r²SCAN+rVV10, averaged at 300 K predicts that tetragonal CdTl2GeTe4 in I-42m has an average effective mass of holes of 0.45 m0.